First-principles data

Sr6As3P (P21/c, monoclinic) was studied in r2SCAN+rVV10 shifted to the HSE06 gap, where its index of refraction at 12° to the a-axis for a wavelength of 589 nm equals 3.21, its index of refraction at 589 nm for light polarized 47° from the c-axis equals 3.33 and its n (E ∥ b, λ = 589 nm) equals 3.46.

PuH2Cl6 (C2/c, monoclinic) was studied in r2SCAN+rVV10 shifted to the HSE06 gap, where its index of refraction at 28° to the a-axis for a wavelength of 589 nm equals 1.77, its index of refraction at 589 nm for light polarized 19° from the c-axis equals 1.91 and its n (E ∥ b, λ = 589 nm) equals 1.92.

Within r2SCAN+U+rVV10 shifted to the HSE06 gap, TlTi2Br6 (C2/m, monoclinic) is found to have a n (E ∥ b, λ = 589 nm) of 1.70, a RI (589 nm, ⊥ bc plane) of 2.07 and a refractive index n in the crystallographic c direction at λ = 589 nm of 2.15.

LiBH3 (C2/m, monoclinic) was studied in r2SCAN shifted to the HSE06 gap, where its n (E ∥ b, λ = 589 nm) equals 1.76, its index of refraction at 26° to the a-axis for a wavelength of 589 nm equals 1.77 and its index of refraction at 589 nm for light polarized 43° from the c-axis equals 1.81.

C4H11N9O8 (P-1, triclinic) was studied in r2SCAN+rVV10 shifted to the HSE06 gap, where its RI at 589 nm (almost normal to the bc plane) equals 1.45, its 589 nm refractive index along an indicatrix axis inclined at 51° to b equals 1.86 and its index of refraction at 589 nm for light polarized 33° from the c-axis equals 2.04.

Cu(HSO4)2 (P21/c, monoclinic) was studied in r2SCAN shifted to the HSE06 gap, where its index of refraction at 589 nm for light polarized 12° from the c-axis equals 1.57, its n (E ∥ b, λ = 589 nm) equals 1.61 and its index of refraction at 13° to the a-axis for a wavelength of 589 nm equals 1.62.

Within r2SCAN shifted to the HSE06 gap, Na3Sr2TcO6 (C2/m, monoclinic) is found to have an index of refraction at 589 nm for light polarized 5° from the c-axis of 0.02, a 589 nm refractive index along an indicatrix axis inclined at 29° to b of 1.34 and an index of refraction at 33° to the a-axis for a wavelength of 589 nm of 1.99.

Within r2SCAN shifted to the HSE06 gap, PtP2 (Pnnm, orthorhombic) is found to have a na(589 nm) of 5.78, a n (E ∥ b, λ = 589 nm) of 5.26 and a refractive index n in the crystallographic c direction at λ = 589 nm of 6.06.

Na2PrSmSe4 (P2/m, monoclinic) was studied in r2SCAN+rVV10 shifted to the HSE06 gap, where its refractive index n for 589 nm light polarised normal to (001) equals 2.46, its n (E ∥ b, λ = 589 nm) equals 2.65 and its na(589 nm) equals 2.65.

C11H10N4O3S2 (P-1) was studied in r2SCAN+rVV10 shifted to the HSE06 gap, where its RI at 589 nm (almost normal to the bc plane) equals 1.58, its 589 nm refractive index along an indicatrix axis inclined at 26° to b equals 1.92 and its index of refraction at 589 nm for light polarized 17° from the c-axis equals 2.16.

Within r2SCAN shifted to the HSE06 gap, Bi2RuO6 (C2/m, monoclinic) is found to have a n (E ∥ b, λ = 589 nm) of 2.99, an index of refraction at 589 nm for light polarized 7° from the c-axis of 2.87 and a RI at 589 nm (almost normal to the bc plane) of 3.30.

Within r2SCAN shifted to the HSE06 gap, loellingite FeAs2 is found to have a na(589 nm) of 4.83, a n (E ∥ b, λ = 589 nm) of 5.48 and a refractive index n in the crystallographic c direction at λ = 589 nm of 4.55.

Within r2SCAN shifted to the HSE06 gap + SOC, Cs2PdAt2Cl4 (I4/mmm, tetragonal) is found to have an ordinary index no at 589 nm (E ⊥ c) of 2.54 and a refractive index n in the crystallographic c direction at λ = 589 nm of 2.39.

Within r2SCAN shifted to the HSE06 gap, SrCdTi2O6 (C2/c) is found to have an index of refraction at 589 nm for light polarized 29° from the c-axis of 1.93, a n (E ∥ b, λ = 589 nm) of 1.96 and an index of refraction at 55° to the a-axis for a wavelength of 589 nm of 1.99.

KTlSiS3 (C2/m, monoclinic) was studied in r2SCAN+rVV10 shifted to the HSE06 gap, where its index of refraction at 20° to the a-axis for a wavelength of 589 nm equals 2.27, its n (E ∥ b, λ = 589 nm) equals 2.32 and its index of refraction at 589 nm for light polarized 53° from the c-axis equals 2.46.

Ba2Ru3O10 (C2/m) was studied in r2SCAN shifted to the HSE06 gap, where its RI at 589 nm (almost normal to the bc plane) equals 2.89, its n (E ∥ b, λ = 589 nm) equals 3.26 and its index of refraction at 589 nm for light polarized 6° from the c-axis equals 4.11.

Within r2SCAN shifted to the HSE06 gap, Na6PtF12 (P-1) is found to have an index of refraction at 589 nm for light polarized 33° from the c-axis of 1.49, an index of refraction at 37° to the a-axis for a wavelength of 589 nm of 1.69 and a 589 nm refractive index along an indicatrix axis inclined at 34° to b of 3.19.

CaHf15O31 (P1, triclinic) was studied in r2SCAN shifted to the HSE06 gap, where its index of refraction at 37° to the a-axis for a wavelength of 589 nm equals 2.09, its index of refraction at 589 nm for light polarized 17° from the c-axis equals 2.10 and its 589 nm refractive index along an indicatrix axis inclined at 37° to b equals 2.14.

Within r2SCAN shifted to the HSE06 gap, K2AlHF4 (P4/mmm, tetragonal) is found to have an ordinary index no at 589 nm (E ⊥ c) of 1.39 and a refractive index n in the crystallographic c direction at λ = 589 nm of 1.43.

Ca2CdSnCl8 (P2/m, monoclinic) was studied in r2SCAN+rVV10 shifted to the HSE06 gap, where its index of refraction at 39° to the a-axis for a wavelength of 589 nm equals 1.87, its index of refraction at 589 nm for light polarized 39° from the c-axis equals 1.90 and its n (E ∥ b, λ = 589 nm) equals 1.93.

FrAsS3 (Immm) was studied in r2SCAN+rVV10 shifted to the HSE06 gap, where its na(589 nm) equals 2.30, its n (E ∥ b, λ = 589 nm) equals 2.07 and its refractive index n in the crystallographic c direction at λ = 589 nm equals 2.30.

CdSbI (P21/m) was studied in r2SCAN+rVV10 shifted to the HSE06 gap, where its index of refraction at 589 nm for light polarized 27° from the c-axis equals 2.98, its n (E ∥ b, λ = 589 nm) equals 3.08 and its index of refraction at 17° to the a-axis for a wavelength of 589 nm equals 3.15.

Within r2SCAN+rVV10 shifted to the HSE06 gap, Rb2PbHg2Te4 (C2/m, monoclinic) is found to have a refractive index n in the crystallographic c direction at λ = 589 nm of 3.22, a RI (589 nm, ⊥ bc plane) of 3.48 and a n (E ∥ b, λ = 589 nm) of 3.74.

Within r2SCAN+rVV10 shifted to the HSE06 gap, C12H14N10O (P-1, triclinic) is found to have an index of refraction at 34° to the a-axis for a wavelength of 589 nm of 1.61, a 589 nm refractive index along an indicatrix axis inclined at 29° to b of 1.94 and an index of refraction at 589 nm for light polarized 16° from the c-axis of 1.99.